DFT (r2SCAN) gives Ag2PdAlF6 (P-1) a distance to the convex hull of 60 meV/atom, an E_coh of 4.06 eV atom⁻¹ and a density ρ of 6.01 g/cc. DFT (r2SCAN) gives BaGeOF₄ (Pbcm, no. 57) (calculated at 300 K) a median group velocity of heat-carrying phonons along the direction of highest thermal conductivity of 2.0 km/s and a median lifetime of the phonons responsible for heat conduction along the easiest heat-flow direction of 2.8 ps. DFT (r2SCAN) gives thiospinel CuHf₂S₄ a real relative permittivity (n² − k²) at 633 nm of 12 and an ε2 at 633 nm of 3.8. r²SCAN + spin-orbit coupling gives ZrCoBi intermetallic (F-43m, no. 216) (remark: The undoped crystal's own electrons and holes change the coefficient by 10 μV/K or more up to 10¹⁹ per cm³ at 900 K, and the second set's often at heavier doping and lower temperature too. Those values hang on the gap, and on giving electrons and holes the same relaxation time. HSE06 gives these bands a gap of 1.24 eV) a ni(600 K) of 1.4e+16 per cm³ and a ni(900 K) of 9.6e+17 per cm³. r²SCAN+rVV10 with HSE06 band edges predicts that P63/mmc MoTe2(0001) on F-43m BN(110) has a valence band step from BN to MoTe₂ of 2.76 eV and a conduction band step from BN to MoTe₂ of -1.82 eV. r²SCAN+rVV10 predicts that Ca₆TeSe₅ (C2/m, no. 12) (calculated at 600 K) has a median mean free path of heat carriers of 24 nm, a median vg of heat-carrying phonons of 2.5 km/s and a median relaxation time τ of the heat carriers of 8.9 ps. DFT (r2SCAN) predicts that PdCrSnO6 (P42nm) (at 300 K) has a median mean free path of heat carriers of 59 nm, a median vg of heat-carrying phonons of 3.7 km/s and a median relaxation time τ of the heat carriers of 14 ps. DFT (r2SCAN) gives sodium calcium chromium hydride (NaCaCrH₆) (F-43m, no. 216) a density of states effective mass for electrons of 3.3 m_0, a CB effective density of states at 300 K of 1.5e+20 per cm³, an energy offset of the next same-spin conduction band of 0.00 eV, a density of states effective mass of holes of 46 m_0, a valence-band effective DOS at 300 K of 7.9e+21 per cm³ and a VB1–VB2 splitting in the spin channel of the VBM of 0.00 eV. DFT (r2SCAN) predicts that K₂Ge₂TaNbO₁₀ (Pna2₁, no. 33) has an E_form of -2.47 eV atom⁻¹. DFT (r2SCAN) predicts that francium rubidium silver telluride (FrRbAg₂Te₂) (P-3m1, no. 164) (+3.38% [11-20]/[1-100] shear strain) has a computed Eg (direct) of 0.741 eV. DFT (r2SCAN) gives BaSi₇N₁₀ (Pc, no. 7) a Fröhlich polaron constant α of conduction electrons of 2.76, a conduction-band polaron binding energy of 149 meV, an e⁻ polaron eff. mass of 1.4 m_0, a dimensionless Fröhlich hole–phonon coupling constant of 5.17 and a hole polaron binding energy of 292 meV. DFT (r2SCAN) gives Ba2Zn3F10 (C2/m) an elastic tensor component C46 of 1.9 GPa. hybrid DFT (HSE06) predicts that the (001) surface of BiAlS3 (P21/c) (ending in Bi over S and S, from the bulk band edges) has a conduction band minimum below the vacuum level of 2.53 eV. r²SCAN shifted to the HSE06 gap + spin-orbit coupling gives RbTl(HF2)2 (I422) a n(0) of 1.58, an ε∞ of 2.50, a n(589 nm) of 1.60, a birefringence Δn at long wavelengths of 0.005, a birefringence at a wavelength of 589 nm of 0.005 and an Abbe number Vd of 40. r²SCAN+rVV10 predicts that ZrS2 on SnSe2 has a binding energy per unit area of 13.20 meV Å⁻², an interlayer distance d of 3.397 Å and an interface dipole barrier of 0.081 eV. HSE06 + spin-orbit coupling predicts that CdAlSbTe (R3m) has a ratio of electrical conductivity to relaxation time at 900 K without doping of 0.00026 ×10¹⁸ per Ω m s. HSE06+BSE gives CsKCaBrI3 (Imm2) (on the lattice of CsRbCaBrI3) a ground-state direct-exciton binding energy of 0.726 eV, a first bright exciton energy EX of 4.051 eV and a refractive index at 589 nm including excitonic effects of 1.976. hybrid DFT (HSE06) predicts that neutral Zr_Bi in Zr₄ZnC₂Bi (P-6m2, no. 187) (32-atom supercell, referenced to the pure elements) (remark: doubtful: it includes the strain energy of another functional's geometry) has an E_form of 1.38 eV. DFT (r2SCAN) predicts that C14 Laves phase Mo₂Ni₃Si (remark: metallic, and in good metals electrons carry most of the heat) has a Pugh's ductility index (B/G) of 1.85, a P-wave velocity VP of 7.02 km/s, a speed of sound (transverse waves) of 3.94 km/s, an average sound velocity of 4.38 km/s, a Debye temperature of 569 K and a minimal lattice thermal conductivity (k_min) of 1.6 W/m-K. DFT (r2SCAN) gives La₇Ag intermetallic (Fm-3m, no. 225) an interband contribution to ε2 at 3 eV of 7.7 and an interband contribution to ε2 at 5 eV of 4.2. r²SCAN+U predicts that SrNi₂(PO₄)₂ (P-1, no. 2) has an elastic tensor component C45 of -1.2 GPa, an elastic tensor component C46 of 0.5 GPa and an elastic tensor component C56 of 7.2 GPa. DFT (r2SCAN) gives CaS₃O₁₀ (P2₁/c, no. 14) a bulk modulus of 31 GPa. DFT (PBEsol) predicts that Sn2SSe3 (C2) (remark: doubtful) has a static k value of 13.7. r²SCAN+SOC predicts that neutral Zr_Al in zirconium aluminum antimonide (Zr₅AlSb₃) (P6₃/mcm, no. 193) (supercell size: 36 atoms) has a density of electronic states g(E) within roughly 0.4 eV on either side of the Fermi level of 0.519 states/eV per atom.